Computed values

At the r²SCAN+rVV10 level, Na2Ga2S3 (C2/m, #12) shows a unit-cell volume (Z = 4) of 585.2 Å³.
According to PET-MAD-S 1.6 (machine-learned potential), NbAs2 (C2/m, #12) has a unit-cell volume (Z = 4) of 220.4 Å³ and a volume per atom of 18.37 Å³.
According to MACE-MPA-0 (machine-learned potential), BaNiF4 (Cmc21, #36) has a unit-cell volume (Z = 4) of 373.6 Å³ and a volume per atom of 15.57 Å³.
According to r²SCAN, KNa2Au3SbP (R3m, #160) has a unit-cell volume (hexagonal axes) of 599.8 Å³ and a number of formula units Z of 3.
According to EAM (force field), Fe2Au6Cu (C2/m) has a unit-cell volume of 272.9 Å³, a number of formula units Z of 2 and a volume per atom of 15.16 Å³.
At the r²SCAN level, TlAsOF4 (P21/c) shows a unit-cell volume (Z = 4) of 436.2 Å³ and a volume per atom of 15.58 Å³.
At the r²SCAN level, Hf5Ga3 (P63/mcm) shows a unit-cell volume (16 atoms) of 311.7 Å³.
According to r²SCAN, Gd2Ir6B (Fm-3m, #225) has a unit-cell volume (Z = 4) of 559.1 Å³ and a volume per atom of 15.53 Å³.
According to PBEsol, CdHgTe2 (P-4m2, #115) has a unit-cell volume of 136.8 Å³ and a number of atoms in the cell of 4.
According to HSE06, Cu6CdGeS8 (F-43m, #216) has a unit-cell volume of 1205 Å³ and a number of atoms in the cell of 64.
According to r²SCAN, Co3Rh8Ge4 (P4/mmm, #123) has a unit-cell volume of 204.3 Å³, a number of formula units Z of 1 and a volume per atom of 13.62 Å³.
At the r²SCAN+rVV10 level, Cs2KLuSb2 (Ibam, #72) shows a unit-cell volume (Z = 4) of 1044 Å³.
According to r²SCAN, Ir3Sn (P4/mmm, #123) has a unit-cell volume of 62.13 Å³, a number of formula units Z of 1 and a volume per atom of 15.53 Å³.
At the vdW-DF2 level, ScAuSi (P-62m, #189) shows a unit-cell volume of 172.0 Å³ and a number of formula units Z of 3.
According to r²SCAN, NaGeO(AsO4) (C2/c, #15) has a unit-cell volume (32 atoms) of 354.2 Å³.
According to HSE06, KCl2 (C2/m, #12) has a unit-cell volume of 404.5 Å³ and a number of formula units Z of 4.
At the PET-OMAD-S (machine-learned potential) level, Mo2Al3 (Fdd2, #43) shows a unit-cell volume (Z = 8) of 592.0 Å³ and a volume per atom of 14.80 Å³.
According to MACE-MPA-0 (machine-learned potential), NbFeB (P-62m, #189) has a unit-cell volume of 98.47 Å³, a number of atoms in the cell of 9 and a volume per atom of 10.94 Å³.
According to r²SCAN, Pd4AgAl (P4/mmm, #123) has a unit-cell volume (Z = 1) of 89.88 Å³.
According to PBEsol, Ge4SeTe3 (Cm, #8) has a unit-cell volume (16 atoms) of 400.2 Å³.
At the SevenNet-0+D3(BJ) (machine-learned potential) level, Sb2CO5 (Imm2, #44) shows a unit-cell volume of 207.5 Å³ and a number of atoms in the cell of 16.
At the r²SCAN level, Sn4CdTe5 (I4/m) shows a unit-cell volume (20 atoms) of 628.3 Å³ and a volume per atom of 31.42 Å³.
According to HSE06, PbAg2S2 (P-3m1, #164) has a unit-cell volume of 111.8 Å³ and a number of atoms in the cell of 5.
At the PBEsol level, Mg2Si (Fm-3m, #225) shows a unit-cell volume (Z = 4) of 252.5 Å³.